With Boltzmann equation in the hybrid HSE06, we obtain for Sc2TiO5 (Cmcm) (temperature: 300) an orientation-averaged phonon thermal conductivity at room temperature calculated with the HSE06 hybrid functional of 9.4 W/m-K, a HSE06-BTE phonon thermal conductivity at room temperature, minimised over all directions of 8.73 W/m-K, a highest-to-lowest directional ratio of lattice thermal conductivity κl at room temperature obtained by solving the BTE with HSE06 of 1.12, a mean relative phonon linewidth at room temperature (HSE06) of 2.5 % and a relative coherence contribution to the lattice thermal conductivity at room temperature (BTE, HSE06) of 7.44 %.